- P41212 SiO2(100) on P-4m2 InGaP2(100) [zincblende (110)]: r2SCAN+rVV10 shortest film–substrate distance 1.66 Å